Simulation summary

Crystal, Symmetry, Case, Method, Remark, Result
La2H5, I41/amd, holes, r2SCAN+SOC, "The undoped crystal's own electrons and holes change the coefficient by 10 μV/K or more up to 10²¹ per cm³ at 300 K, up to 10²¹ at 600 K and up to 10²¹ at 900 K, and the second set's often at heavier doping and lower temperature too. Those values, of which some even have their sign reversed, hang on the overlap, and on giving electrons and holes the same relaxation time. r2SCAN can close a real gap. HSE06 gives these bands no gap", "S (900 K, doping 1e+18 cm⁻³) -15 μV K⁻¹; S (900 K, doping 1e+19 cm⁻³) -15 μV K⁻¹; S (900 K, doping 1e+20 cm⁻³) -14 μV K⁻¹; S (900 K, doping 1e+21 cm⁻³) -10 μV K⁻¹"
LaP5, P2_1/m, p-type carriers, HSE06+SOC, -, "S (900 K, doping 1e+18 cm⁻³) 22 μV K⁻¹; S (900 K, doping 1e+19 cm⁻³) 355 μV K⁻¹; S (900 K, doping 1e+20 cm⁻³) 261 μV K⁻¹; S (900 K, doping 1e+21 cm⁻³) 88 μV K⁻¹"
antifluorite Rb2O, Fm-3m, p-type carriers, r2SCAN+SOC, -, "S (900 K, doping 1e+18 cm⁻³) 935 μV K⁻¹; S (900 K, doping 1e+19 cm⁻³) 737 μV K⁻¹; S (900 K, doping 1e+20 cm⁻³) 539 μV K⁻¹; S (900 K, doping 1e+21 cm⁻³) 340 μV K⁻¹"
CuHg2AlTe4, Pmn2_1, p-type carriers, HSE06+SOC, -, "S (900 K, doping 1e+18 cm⁻³) 537 μV K⁻¹; S (900 K, doping 1e+19 cm⁻³) 399 μV K⁻¹; S (900 K, doping 1e+20 cm⁻³) 218 μV K⁻¹; S (900 K, doping 1e+21 cm⁻³) 71 μV K⁻¹"
YAlGeO5, Pbam, mobile electrons, HSE06+SOC, -, "S (900 K, doping 1e+18 cm⁻³) -545 μV K⁻¹; S (900 K, doping 1e+19 cm⁻³) -348 μV K⁻¹; S (900 K, doping 1e+20 cm⁻³) -166 μV K⁻¹"
ZnTa2O6, C2/m, p-type carriers, r2SCAN+SOC, -, "S (900 K, doping 1e+18 cm⁻³) 799 μV K⁻¹; S (900 K, doping 1e+19 cm⁻³) 601 μV K⁻¹; S (900 K, doping 1e+20 cm⁻³) 403 μV K⁻¹; S (900 K, doping 1e+21 cm⁻³) 205 μV K⁻¹"
half-Heusler ScRhTe, -, p-type carriers, r2SCAN+SOC, "The undoped crystal's own electrons and holes change the coefficient by 10 μV/K or more up to 10¹⁹ per cm³ at 900 K, and the second set's often at heavier doping and lower temperature too. Those values hang on the gap, and on giving electrons and holes the same relaxation time. r2SCAN usually makes a gap too narrow. HSE06 gives these bands a gap of 0.91 eV", "S (900 K, doping 1e+18 cm⁻³) 263 μV K⁻¹; S (900 K, doping 1e+19 cm⁻³) 391 μV K⁻¹; S (900 K, doping 1e+20 cm⁻³) 223 μV K⁻¹; S (900 K, doping 1e+21 cm⁻³) 94 μV K⁻¹"
RbCa2Ta3O10, P4/mmm, electrons, HSE06+SOC, -, "S (900 K, doping 1e+18 cm⁻³) -532 μV K⁻¹; S (900 K, doping 1e+19 cm⁻³) -334 μV K⁻¹; S (900 K, doping 1e+20 cm⁻³) -144 μV K⁻¹"
Sr2TaO3N, Cmcm, p-type carriers, r2SCAN+SOC, -, "S (900 K, doping 1e+18 cm⁻³) 628 μV K⁻¹; S (900 K, doping 1e+19 cm⁻³) 432 μV K⁻¹; S (900 K, doping 1e+20 cm⁻³) 235 μV K⁻¹; S (900 K, doping 1e+21 cm⁻³) 64 μV K⁻¹"
KBe2(BO3)F2, R-3c, p-type carriers, r2SCAN+SOC, -, "S (900 K, doping 1e+18 cm⁻³) 835 μV K⁻¹; S (900 K, doping 1e+19 cm⁻³) 637 μV K⁻¹; S (900 K, doping 1e+20 cm⁻³) 438 μV K⁻¹; S (900 K, doping 1e+21 cm⁻³) 242 μV K⁻¹"
TmP5, P2_1/m, p-type carriers, r2SCAN+SOC, "The undoped crystal's own electrons and holes change the coefficient by 10 μV/K or more up to 10¹⁹ per cm³ at 600 K and up to 10²⁰ at 900 K, and the second set's often at heavier doping and lower temperature too. Those values, of which some even have their sign reversed, hang on the gap, and on giving electrons and holes the same relaxation time. r2SCAN usually makes a gap too narrow. In the DFT code and without spin-orbit coupling, HSE06 gives these bands a gap of 0.69 eV", "S (900 K, doping 1e+18 cm⁻³) -105 μV K⁻¹; S (900 K, doping 1e+19 cm⁻³) 12 μV K⁻¹; S (900 K, doping 1e+20 cm⁻³) 240 μV K⁻¹; S (900 K, doping 1e+21 cm⁻³) 124 μV K⁻¹"
Cs3TbF6, Fm-3m, p-type carriers, r2SCAN+SOC, -, "S (900 K, doping 1e+18 cm⁻³) 843 μV K⁻¹; S (900 K, doping 1e+19 cm⁻³) 645 μV K⁻¹; S (900 K, doping 1e+20 cm⁻³) 447 μV K⁻¹; S (900 K, doping 1e+21 cm⁻³) 248 μV K⁻¹"
TlSbP2S6, P2_1, mobile electrons, HSE06+SOC, -, "S (900 K, doping 1e+18 cm⁻³) -719 μV K⁻¹; S (900 K, doping 1e+19 cm⁻³) -521 μV K⁻¹; S (900 K, doping 1e+20 cm⁻³) -325 μV K⁻¹; S (900 K, doping 1e+21 cm⁻³) -140 μV K⁻¹"
Sr2Sc2O5, P4/mmm, p-type carriers, HSE06+SOC, -, "S (900 K, doping 1e+18 cm⁻³) 707 μV K⁻¹; S (900 K, doping 1e+19 cm⁻³) 508 μV K⁻¹; S (900 K, doping 1e+20 cm⁻³) 313 μV K⁻¹; S (900 K, doping 1e+21 cm⁻³) 143 μV K⁻¹"
YCuZnAs2, P3m1, mobile electrons, HSE06+SOC, -, "S (900 K, doping 1e+18 cm⁻³) 2 μV K⁻¹; S (900 K, doping 1e+19 cm⁻³) -222 μV K⁻¹; S (900 K, doping 1e+20 cm⁻³) -294 μV K⁻¹; S (900 K, doping 1e+21 cm⁻³) -137 μV K⁻¹"
Li5GaS4, P2_1/m, mobile electrons, HSE06+SOC, -, "S (900 K, doping 1e+18 cm⁻³) -593 μV K⁻¹; S (900 K, doping 1e+19 cm⁻³) -396 μV K⁻¹; S (900 K, doping 1e+20 cm⁻³) -215 μV K⁻¹; S (900 K, doping 1e+21 cm⁻³) -92 μV K⁻¹"
Na2[B(OH)4]Cl, P4/nmm, p-type carriers, HSE06+SOC, -, "S (900 K, doping 1e+18 cm⁻³) 810 μV K⁻¹; S (900 K, doping 1e+19 cm⁻³) 612 μV K⁻¹; S (900 K, doping 1e+20 cm⁻³) 413 μV K⁻¹; S (900 K, doping 1e+21 cm⁻³) 213 μV K⁻¹"
CaBi2HfO6, R3, mobile electrons, r2SCAN+SOC, -, "S (900 K, doping 1e+18 cm⁻³) -712 μV K⁻¹; S (900 K, doping 1e+19 cm⁻³) -514 μV K⁻¹; S (900 K, doping 1e+20 cm⁻³) -317 μV K⁻¹; S (900 K, doping 1e+21 cm⁻³) -132 μV K⁻¹"
Ruddlesden–Popper Cs2SnI2Cl2, -, mobile electrons, r2SCAN+SOC, -, "S (900 K, doping 1e+18 cm⁻³) -561 μV K⁻¹; S (900 K, doping 1e+19 cm⁻³) -364 μV K⁻¹; S (900 K, doping 1e+20 cm⁻³) -181 μV K⁻¹; S (900 K, doping 1e+21 cm⁻³) -79 μV K⁻¹"
InAsSe3, C2/m, mobile electrons, HSE06+SOC, -, "S (900 K, doping 1e+18 cm⁻³) -432 μV K⁻¹; S (900 K, doping 1e+19 cm⁻³) -367 μV K⁻¹; S (900 K, doping 1e+20 cm⁻³) -182 μV K⁻¹"
matlockite (PbClF), P4/nmm, mobile electrons, HSE06+SOC, -, "S (900 K, doping 1e+18 cm⁻³) -586 μV K⁻¹; S (900 K, doping 1e+19 cm⁻³) -390 μV K⁻¹; S (900 K, doping 1e+20 cm⁻³) -217 μV K⁻¹; S (900 K, doping 1e+21 cm⁻³) -128 μV K⁻¹"
IrP3O9, P-1, holes, r2SCAN+SOC, "The holes are so heavy that they may hop rather than move in bands, which the calculation assumes", "S (900 K, doping 1e+18 cm⁻³) 784 μV K⁻¹; S (900 K, doping 1e+19 cm⁻³) 585 μV K⁻¹; S (900 K, doping 1e+20 cm⁻³) 386 μV K⁻¹; S (900 K, doping 1e+21 cm⁻³) 182 μV K⁻¹"
FeOCl-type TiNBr, -, p-type carriers, HSE06+SOC, -, "S (900 K, doping 1e+18 cm⁻³) 597 μV K⁻¹; S (900 K, doping 1e+19 cm⁻³) 399 μV K⁻¹; S (900 K, doping 1e+20 cm⁻³) 208 μV K⁻¹; S (900 K, doping 1e+21 cm⁻³) 76 μV K⁻¹"
Zn2NF, Pna2_1, p-type carriers, r2SCAN+SOC, -, "S (900 K, doping 1e+18 cm⁻³) 820 μV K⁻¹; S (900 K, doping 1e+19 cm⁻³) 621 μV K⁻¹; S (900 K, doping 1e+20 cm⁻³) 423 μV K⁻¹; S (900 K, doping 1e+21 cm⁻³) 223 μV K⁻¹"
Sn3SeS3, P2_1/m, p-type carriers, HSE06+SOC, -, "S (900 K, doping 1e+18 cm⁻³) 26 μV K⁻¹; S (900 K, doping 1e+19 cm⁻³) 78 μV K⁻¹; S (900 K, doping 1e+20 cm⁻³) 136 μV K⁻¹; S (900 K, doping 1e+21 cm⁻³) 31 μV K⁻¹"
Cs2CeCl6, P-3m1, mobile electrons, HSE06+SOC, "The electrons are so heavy that they may hop rather than move in bands, which the calculation assumes", "S (900 K, doping 1e+18 cm⁻³) -865 μV K⁻¹; S (900 K, doping 1e+19 cm⁻³) -666 μV K⁻¹; S (900 K, doping 1e+20 cm⁻³) -467 μV K⁻¹; S (900 K, doping 1e+21 cm⁻³) -266 μV K⁻¹"
CdC2O4, P2_1/c, mobile electrons, r2SCAN+SOC, -, "S (900 K, doping 1e+18 cm⁻³) -849 μV K⁻¹; S (900 K, doping 1e+19 cm⁻³) -651 μV K⁻¹; S (900 K, doping 1e+20 cm⁻³) -452 μV K⁻¹; S (900 K, doping 1e+21 cm⁻³) -254 μV K⁻¹"
Cs2CO3, Pnma, mobile electrons, HSE06+SOC, -, "S (900 K, doping 1e+18 cm⁻³) -564 μV K⁻¹; S (900 K, doping 1e+19 cm⁻³) -367 μV K⁻¹; S (900 K, doping 1e+20 cm⁻³) -181 μV K⁻¹"
Rb2NaBiF6, Fm-3m, electrons, r2SCAN+SOC, -, "S (900 K, doping 1e+18 cm⁻³) -778 μV K⁻¹; S (900 K, doping 1e+19 cm⁻³) -580 μV K⁻¹; S (900 K, doping 1e+20 cm⁻³) -381 μV K⁻¹; S (900 K, doping 1e+21 cm⁻³) -180 μV K⁻¹"
ZnSc2O4, Fd-3m, p-type carriers, r2SCAN+SOC, -, "S (900 K, doping 1e+18 cm⁻³) 824 μV K⁻¹; S (900 K, doping 1e+19 cm⁻³) 626 μV K⁻¹; S (900 K, doping 1e+20 cm⁻³) 428 μV K⁻¹; S (900 K, doping 1e+21 cm⁻³) 232 μV K⁻¹"
Ba5SrTe6, C2/m, p-type carriers, r2SCAN+SOC, -, "S (900 K, doping 1e+18 cm⁻³) 645 μV K⁻¹; S (900 K, doping 1e+19 cm⁻³) 447 μV K⁻¹; S (900 K, doping 1e+20 cm⁻³) 257 μV K⁻¹; S (900 K, doping 1e+21 cm⁻³) 106 μV K⁻¹"
Ba8SrB6N12, Pm-3m, mobile electrons, HSE06+SOC, -, "S (900 K, doping 1e+18 cm⁻³) -607 μV K⁻¹; S (900 K, doping 1e+19 cm⁻³) -412 μV K⁻¹; S (900 K, doping 1e+20 cm⁻³) -241 μV K⁻¹; S (900 K, doping 1e+21 cm⁻³) -123 μV K⁻¹"